Computed values

AlCOY (P6$_3$mc), temp. 300 K | r2SCAN | lattice thermal conductivity 20 W/mK | isotope-pure lattice thermal conductivity (LTC) 20 W/mK | lattice thermal conductivity of a polycrystal with 100 nm grains 10 W/mK | lattice component of thermal diffusivity 8.8 mm²/s | volumetric heat capacity at constant volume 2.32 MJ/(m³ K) | heat-capacity-weighted anharmonic linewidth (% of frequency) 1.3
H-type lanthanum pyrosilicate, $\mathrm{Zr_{La}}$, 2i position, fractional coordinates 0.24, 0.72, 0.35 | r2SCAN with HSE06 band edges (remark: further charges may be stable) | (+/0) defect level above the top of the valence band 4.85 eV | (+/0) defect level below the bottom of the conduction band 1.99 eV | (0/2-) defect level above the top of the valence band 5.84 eV | (0/2-) defect level below the bottom of the conduction band 1.00 eV
Pd$_6$V$_2$Zn (Fmmm) | r2SCAN | size of the Zn NMR quadrupolar coupling C$_Q$ 3.65 MHz | position of the highest-frequency peak in the zinc NQR spectrum 1.00 MHz
Cd$_6$S$_2$Se$_3$Te (Cm) | LDA | E$_{form}$ -0.5 eV per atom
Ag$_3$O$_{14}$P$_2$Sb$_3$ (P2$_1$/c) | r2SCAN shifted to the HSE06 gap | refractive index n at 4° from [100] (λ = 589 nm) 1.88 | refractive index along the b axis at 589 nm 1.91 | 589 nm index of refraction with vibration direction nearly normal to (001) 1.92
GaIn$_2$Te$_4$ (I$\bar{4}$2m) | r2SCAN+rVV10 | shortest Ga–Te distance 2.64 Å | shortest In–Te distance 2.88 Å
Ge$_2$Se$_4$Si (P2$_1$/c) | r2SCAN+rVV10 | mean atoms-in-molecules (AIM) basin volume for Ge 20.6 Å3 | mean atoms-in-molecules (AIM) basin volume for Si 8.0 Å3 | mean atoms-in-molecules (AIM) basin volume for Se 32.7 Å3
Fe$_x$Zr$_{1-x}$Pt$_3$ (x = 0.75) (Pm$\bar{3}$m), randomly mixed alloy | r2SCAN | average magnitude of the local Fe spin moment (atomic spheres) 3.64 Bohr magnetons | average magnitude of the local Pt spin moment (atomic spheres) 0.09 Bohr magnetons
LiMnSb (P4/nmm) | r2SCAN + SOC | MAE density 0.80 MJ/m³ | magnetic anisotropy ΔE 0.34 meV per magnetic atom
GaIn$_8$Mg$_2$ (P4/mmm) | r2SCAN | imaginary part of the dielectric constant due to interband transitions at 0.5 eV 159 | imaginary part of the dielectric constant due to interband transitions at 0.75 eV 117 | imaginary part of the dielectric constant due to interband transitions at 1 eV 81 | imaginary part of the dielectric constant due to interband transitions at 1.25 eV 54 | imaginary part of the dielectric constant due to interband transitions at 1.5 eV 39 | imaginary part of the dielectric constant due to interband transitions at 2 eV 18
olivine-type sodium tetrachlorozincate, (100) surface, terminated by Na over 2 Cl | r2SCAN | surface energy σ 0.2 J m⁻²
FInNb$_4$O$_5$ (P4/mmm) | r2SCAN | mean imaginary part of the interband dielectric function from 800 to 2500 nm 4.2
silver mercury tin telluride (Ag₂HgSnTe₄) (I4̄) | r2SCANh | computed bandgap 0.6 eV
Ag$_2$HgSe$_3$SiTe (Cm) | HSE06 + SOC | thermoelectric power of the undoped crystal along its lowest-resistivity direction at 600 K -238 μV K⁻¹ | thermoelectric power of the undoped crystal along its lowest-resistivity direction at 900 K -157 μV K⁻¹ | thermopower S at 600 K (undoped, direction of second-highest electrical conductivity) -542 μV K⁻¹ | thermopower S at 900 K (undoped, direction of second-highest electrical conductivity) -382 μV K⁻¹ | intrinsic Seebeck coefficient along the least conductive principal axis at 600 K -618 μV K⁻¹ | intrinsic Seebeck coefficient along the least conductive principal axis at 900 K -411 μV K⁻¹
Pt3CuGa (C2/c) | r2SCAN | zz component of the Cu electric-field-gradient tensor in its principal axis system 1.32 ×10²¹ V/m² | size of the Cu NMR quadrupolar coupling C$_Q$ 7.03 MHz | position of the highest-frequency peak in the copper NQR spectrum 3.54 MHz | zz component of the Ga electric-field-gradient tensor in its principal axis system -2.55 ×10²¹ V/m² | EFG asymmetry parameter η at the Ga site 0.27
K3SbS4 (Cmc21) | PBE0 (remark: the highest of several in any direction) | zone-center LO phonon frequency 401 cm-1
AgCuPbY (F$\bar{4}$3m) | r2SCAN | elastic constant C$_{44}$ 31.13 GPa | Hill-averaged Poisson ratio 0.402
ordered Hf$_{0.5}$Zr$_{0.5}$O$_2$ (Pc), ($\mathrm{La_{Zr}}$–$\mathrm{Ta_{Hf}}$) defect complex, ordered alloy structure | HSE06 (remark: some electrons of La_Zr–Ta_Hf(-4) may be the host's own) | M$_{tot}$ (q = -4) 0 Bohr magnetons
Ba(OH)I (Pnma), O vacancy, in the growth that favours it most | r2SCAN+rVV10 with HSE06 band edges | defect formation energy ΔH$_D$,q (q = +2, E$_F$ = E$_V$) -1.40 eV | defect formation energy ΔH$_D$,q (q = 0, E$_F$ = E$_V$) 1.46 eV | defect formation energy ΔH$_D$,q (q = -1, E$_F$ = E$_V$) 7.09 eV
LiGdCl4 (I41/a) | r2SCAN | formation energy relative to the convex hull 1 meV/atom | energy of cohesion 4.22 eV per atom | density 3.68 g cm⁻³
SrInGaSnO6 (R3) | r2SCAN+D3(BJ)-ATM | lowest optical phonon frequency at Γ (imaginary shown as negative) 127.9 cm-1 | ε$_∞$ (isotropic average) 4.083 | directionally averaged long-wavelength refractive index 2.021 | birefringence (n$_e$ − n$_o$) -0.030
ordered Hf$_{0.5}$Zr$_{1.5}$N (Amm2), $\mathrm{S_{N}}$ (next to 1 Hf and 5 Zr), 1 out of 8 | PBEsol | substitution energy E$_{sub}$ 1.3 eV
C$_2$GaSbSc$_4$ (P$\bar{6}$m2), neutral $\mathrm{V_{Sb}}$, 32 atoms/cell | r2SCAN | average displacement of first-nearest-neighbor atoms away from the defect site 0.008 Å | maximum host-atom displacement 0.215 Å
CuGe$_2$Zr (P4/nmm) | r2SCAN | ∂P$_a$/∂T at constant strain at 300 K 4.5 MPa/K | thermal pressure coefficient along the b axis at 300 K 4.5 MPa/K | compressive thermal stress along c per unit temperature rise in a fixed cell at 300 K 3.5 MPa/K